Formula; Space group; Functional; Result
tetragonal TiTe4; P4/mcc; r2SCAN; "unit-cell volume (Z = 2) 302.1 Å³; volume per atom 30.21 Å³"
rhombohedral NaZr2(AsO4)3; R-3c; r2SCAN; "unit cell volume (hexagonal axes) 1692 Å³; number of atoms in the cell 108"